With r²SCAN, we obtain for Y5ScMg6 (Cmmm) a V$_{zz}$(Sc) of 0.50 ×10²¹ V/m², a Sc-site field-gradient asymmetry parameter of 0.10, a Sc quadrupolar coupling constant C$_Q$ (absolute value) of 2.68 MHz and a highest NQR transition frequency for Sc of 0.574 MHz.

Calculations on C16H17NO3S (P-1) with r2SCAN+rVV10 yield a V$_{zz}$(N) of -3.95 ×10²¹ V/m², a N-site field-gradient asymmetry parameter of 0.57, a N quadrupolar coupling constant C$_Q$ (absolute value) of 1.95 MHz, a highest NQR transition frequency for N of 1.74 MHz, a V$_{zz}$(S) of -18.1 ×10²¹ V/m² and a S-site field-gradient asymmetry parameter of 0.91.

Calculations on tetragonal Hf$_2$Ir$_5$GaB$_2$ (No. 127) with r²SCAN yield a V$_{zz}$(Hf) of 12.2 ×10²¹ V/m², a Hf quadrupolar coupling constant C$_Q$ (absolute value) of 995 MHz, a highest NQR transition frequency for Hf of 210 MHz, a V$_{zz}$(Ga) of 1.25 ×10²¹ V/m² and a Ga-site field-gradient asymmetry parameter of 0.00.

With r²SCAN, we obtain for Sc8IrZn2 (C2/m) a V$_{zz}$(Zn) of -4.36 ×10²¹ V/m², a Zn-site field-gradient asymmetry parameter of 0.36, a Zn quadrupolar coupling constant C$_Q$ (absolute value) of 12.9 MHz and a highest NQR transition frequency for Zn of 3.76 MHz.

Calculations on monoclinic Ti$_5$Nb$_2$ (No. 15) with r²SCAN yield a V$_{zz}$(Nb) of -3.44 ×10²¹ V/m², a Nb-site field-gradient asymmetry parameter of 0.37, a Nb quadrupolar coupling constant C$_Q$ (absolute value) of 26.6 MHz and a highest NQR transition frequency for Nb of 4.38 MHz.

Calculations on tetragonal MgZn$_2$Ga$_2$ (No. 139) with r²SCAN yield a V$_{zz}$(Mg) of 0.48 ×10²¹ V/m², a Mg-site field-gradient asymmetry parameter of 0.00, a Mg quadrupolar coupling constant C$_Q$ (absolute value) of 2.31 MHz, a highest NQR transition frequency for Mg of 0.693 MHz, a V$_{zz}$(Zn) of -1.18 ×10²¹ V/m² and a Zn-site field-gradient asymmetry parameter of 0.00.

Calculations on rhombohedral CaPb$_3$Br$_8$ (No. 166) with r2SCAN+rVV10 yield a V$_{zz}$(Ca) of 1.28 ×10²¹ V/m², a Ca-site field-gradient asymmetry parameter of 0.00, a Ca quadrupolar coupling constant C$_Q$ (absolute value) of 1.26 MHz and a highest NQR transition frequency for Ca of 0.271 MHz.

With r2SCAN+rVV10, we obtain for triclinic C$_{14}$H$_{14}$F$_2$N$_2$NiO$_{10}$S$_2$ (No. 2) a V$_{zz}$(F) of 27.2 ×10²¹ V/m² and a F-site field-gradient asymmetry parameter of 0.21.

With r²SCAN, we obtain for hexagonal Hf$_3$Ti$_2$Pt$_3$ (No. 193) a V$_{zz}$(Ti) of 2.73 ×10²¹ V/m² and a Ti-site field-gradient asymmetry parameter of 0.00.

With r2SCAN+rVV10, we obtain for monoclinic RbYCuSe$_3$ (No. 11) a V$_{zz}$(Cu) of -5.18 ×10²¹ V/m², a Cu-site field-gradient asymmetry parameter of 0.47, a Cu quadrupolar coupling constant C$_Q$ (absolute value) of 27.5 MHz and a highest NQR transition frequency for Cu of 14.3 MHz.

With r2SCAN+U, we obtain for monoclinic CaV$_3$O(PO$_4$)$_3$ (No. 4) a V$_{zz}$(Ca) of -1.65 ×10²¹ V/m², a Ca-site field-gradient asymmetry parameter of 0.81, a Ca quadrupolar coupling constant C$_Q$ (absolute value) of 1.63 MHz and a highest NQR transition frequency for Ca of 0.325 MHz.

With r²SCAN, we obtain for tetragonal Ca$_2$RhAu$_3$Ge$_4$ (No. 115) a V$_{zz}$(Ca) of 0.68 ×10²¹ V/m², a Ca-site field-gradient asymmetry parameter of 0.59, a Ca quadrupolar coupling constant C$_Q$ (absolute value) of 0.674 MHz, a highest NQR transition frequency for Ca of 0.139 MHz, a V$_{zz}$(Rh) of -1.41 ×10²¹ V/m² and a Rh-site field-gradient asymmetry parameter of 0.00.

With r²SCAN, we obtain for monoclinic VPt$_8$Zn$_2$ (No. 12) a V$_{zz}$(V) of -1.85 ×10²¹ V/m², a V-site field-gradient asymmetry parameter of 0.85, a V quadrupolar coupling constant C$_Q$ (absolute value) of 2.32 MHz, a highest NQR transition frequency for V of 0.460 MHz, a V$_{zz}$(Zn) of -2.23 ×10²¹ V/m² and a Zn-site field-gradient asymmetry parameter of 0.44.

With r²SCAN, we obtain for monoclinic CsRb$_2$HgF$_6$ (No. 14) a V$_{zz}$(Cs) of -7.80 ×10²¹ V/m², a Cs-site field-gradient asymmetry parameter of 0.82, a Cs quadrupolar coupling constant C$_Q$ (absolute value) of 0.647 MHz, a highest NQR transition frequency for Cs of 0.129 MHz, a V$_{zz}$(Rb) of 4.62 ×10²¹ V/m² and a Rb-site field-gradient asymmetry parameter of 0.60.

Calculations on tetragonal Ta$_2$Mn$_5$AlB$_2$ (No. 127) with r²SCAN yield a V$_{zz}$(Ta) of 11.3 ×10²¹ V/m², a Ta-site field-gradient asymmetry parameter of 0.16, a Ta quadrupolar coupling constant C$_Q$ (absolute value) of 869 MHz, a highest NQR transition frequency for Ta of 186 MHz, a V$_{zz}$(Al) of 0.23 ×10²¹ V/m² and an Al-site field-gradient asymmetry parameter of 0.00.

With r2SCAN+rVV10, we obtain for tetragonal FeIn$_2$Te$_4$ (No. 82) a V$_{zz}$(Fe) of 13.9 ×10²¹ V/m², a Fe-site field-gradient asymmetry parameter of 0.69, a V$_{zz}$(Te) of -30.0 ×10²¹ V/m² and a Te-site field-gradient asymmetry parameter of 0.46.

With r²SCAN, we obtain for tetragonal Ni$_5$Cu$_2$SiB$_2$ (No. 127) a V$_{zz}$(Cu) of -1.18 ×10²¹ V/m², a Cu-site field-gradient asymmetry parameter of 0.17, a Cu quadrupolar coupling constant C$_Q$ (absolute value) of 6.25 MHz, a highest NQR transition frequency for Cu of 3.14 MHz, a V$_{zz}$(Si) of 2.41 ×10²¹ V/m² and a Si-site field-gradient asymmetry parameter of 0.00.

With r2SCAN+rVV10, we obtain for triclinic C$_{15}$H$_{16}$BrNO$_5$ (No. 2) a V$_{zz}$(N) of -3.38 ×10²¹ V/m², a N-site field-gradient asymmetry parameter of 0.13, a N quadrupolar coupling constant C$_Q$ (absolute value) of 1.67 MHz, a highest NQR transition frequency for N of 1.31 MHz, a V$_{zz}$(Br) of 72.3 ×10²¹ V/m² and a Br-site field-gradient asymmetry parameter of 0.08.

With r2SCAN+rVV10, we obtain for KLiPaSe3 (P21/m) a V$_{zz}$(K) of -0.63 ×10²¹ V/m², a K-site field-gradient asymmetry parameter of 0.59, a K quadrupolar coupling constant C$_Q$ (absolute value) of 0.924 MHz, a highest NQR transition frequency for K of 0.488 MHz, a V$_{zz}$(Li) of 0.044 ×10²¹ V/m² and a Li-site field-gradient asymmetry parameter of 0.68.

Calculations on monoclinic K$_2$BiInO$_4$ (No. 10) with r²SCAN yield a V$_{zz}$(Bi) of 7.04 ×10²¹ V/m², a Bi-site field-gradient asymmetry parameter of 0.60, a Bi quadrupolar coupling constant C$_Q$ (absolute value) of 71.8 MHz, a highest NQR transition frequency for Bi of 11.6 MHz, a V$_{zz}$(In) of 6.66 ×10²¹ V/m² and an In-site field-gradient asymmetry parameter of 0.09.

With r2SCAN+U+rVV10, we obtain for monoclinic TlMn$_2$SbCl$_8$ (No. 12) a V$_{zz}$(Sb) of -0.74 ×10²¹ V/m², a Sb-site field-gradient asymmetry parameter of 0.63, a Sb quadrupolar coupling constant C$_Q$ (absolute value) of 9.69 MHz and a highest NQR transition frequency for Sb of 2.73 MHz.

With r²SCAN, we obtain for tetragonal CaCu$_2$O$_2$ (No. 141) a V$_{zz}$(Ca) of -5.76 ×10²¹ V/m², a Ca-site field-gradient asymmetry parameter of 0.00, a Ca quadrupolar coupling constant C$_Q$ (absolute value) of 5.68 MHz, a highest NQR transition frequency for Ca of 1.22 MHz, a V$_{zz}$(Cu) of -9.54 ×10²¹ V/m² and a Cu-site field-gradient asymmetry parameter of 0.47.

With r²SCAN, we obtain for tetragonal SrAcScO$_4$ (No. 107) a V$_{zz}$(Sr) of -7.08 ×10²¹ V/m², a Sr-site field-gradient asymmetry parameter of 0.00, a Sr quadrupolar coupling constant C$_Q$ (absolute value) of 52.2 MHz, a highest NQR transition frequency for Sr of 8.70 MHz, a V$_{zz}$(Sc) of 4.42 ×10²¹ V/m² and a Sc-site field-gradient asymmetry parameter of 0.00.

Calculations on orthorhombic Ni$_5$PdPt$_6$ (No. 65) with r²SCAN yield a V$_{zz}$(Pd) of -1.62 ×10²¹ V/m², a Pd-site field-gradient asymmetry parameter of 0.20, a Pd quadrupolar coupling constant C$_Q$ (absolute value) of 25.8 MHz and a highest NQR transition frequency for Pd of 7.69 MHz.

Calculations on rhombohedral Rb$_3$TeO$_3$F$_3$ (No. 146) with r²SCAN yield a V$_{zz}$(Te) of 27.9 ×10²¹ V/m², a Te-site field-gradient asymmetry parameter of 0.00, a V$_{zz}$(O) of 14.1 ×10²¹ V/m², an O-site field-gradient asymmetry parameter of 0.08, an O quadrupolar coupling constant C$_Q$ (absolute value) of 8.72 MHz and a highest NQR transition frequency for O of 2.61 MHz.

With r2SCAN+rVV10, we obtain for trigonal PtAu$_2$Bi$_6$ (No. 162) a V$_{zz}$(Bi) of -11.6 ×10²¹ V/m², a Bi quadrupolar coupling constant C$_Q$ (absolute value) of 118 MHz and a highest NQR transition frequency for Bi of 19.7 MHz.

Calculations on trigonal MgMnBr$_6$ (No. 162) with r2SCAN+U+rVV10 yield a V$_{zz}$(Mg) of -0.38 ×10²¹ V/m², a Mg-site field-gradient asymmetry parameter of 0.00, a Mg quadrupolar coupling constant C$_Q$ (absolute value) of 1.84 MHz, a highest NQR transition frequency for Mg of 0.552 MHz, a V$_{zz}$(Mn) of 0.046 ×10²¹ V/m² and a Mn-site field-gradient asymmetry parameter of 0.03.

With r²SCAN, we obtain for monoclinic K$_3$Tl$_2$AcO$_6$ (No. 12) a V$_{zz}$(Tl) of 12.5 ×10²¹ V/m², a Tl-site field-gradient asymmetry parameter of 0.43, a V$_{zz}$(Ac) of 35.4 ×10²¹ V/m² and an Ac-site field-gradient asymmetry parameter of 0.90.

Calculations on BaCuZn2 (R3m) with r²SCAN yield a V$_{zz}$(Ba) of -15.8 ×10²¹ V/m², a Ba-site field-gradient asymmetry parameter of 0.00, a Ba quadrupolar coupling constant C$_Q$ (absolute value) of 90.2 MHz, a highest NQR transition frequency for Ba of 45.1 MHz, a V$_{zz}$(Cu) of 5.93 ×10²¹ V/m² and a Cu-site field-gradient asymmetry parameter of 0.00.

Calculations on orthorhombic CaPdAl$_2$ (No. 63) with r²SCAN yield a V$_{zz}$(Ca) of -2.77 ×10²¹ V/m², a Ca-site field-gradient asymmetry parameter of 0.98, a Ca quadrupolar coupling constant C$_Q$ (absolute value) of 2.73 MHz, a highest NQR transition frequency for Ca of 0.525 MHz, a V$_{zz}$(Pd) of 7.90 ×10²¹ V/m² and a Pd-site field-gradient asymmetry parameter of 0.36.

With r2SCAN+rVV10, we obtain for trigonal LiAc$_6$Si$_2$S$_{14}$ (No. 143) a V$_{zz}$(Li) of -0.02 ×10²¹ V/m².

Calculations on tetragonal MgTi$_2$Co$_3$ (No. 123) with r²SCAN yield a V$_{zz}$(Mg) of -0.48 ×10²¹ V/m², a Mg-site field-gradient asymmetry parameter of 0.00, a Mg quadrupolar coupling constant C$_Q$ (absolute value) of 2.32 MHz, a highest NQR transition frequency for Mg of 0.697 MHz, a V$_{zz}$(Ti) of 0.87 ×10²¹ V/m² and a Ti-site field-gradient asymmetry parameter of 0.00.